Calculated properties

| Crystal | Space group | Functional | Result |
|---|---|---|---|
| calcium bismuth antimonide Ca2BiSb2 | C2/m | GGA-PBEsol | conventional cell volume (10 atoms) 295.2 Å³ |
| strontium ruthenium selenide Sr2RuSe4 | I4/mmm | DFT-LDA | conventional cell volume 349.9 Å³; number of formula units Z 2 |
| elemental silver (Ag) | Fm-3m | DFT-LDA | conventional cell volume 64.03 Å³; number of atoms in the cell 4 |
| zirconium tantalum aluminum carbide Zr3TaAl2C2 | Cm | GGA-PBEsol | conventional cell volume (Z = 4) 516.3 Å³ |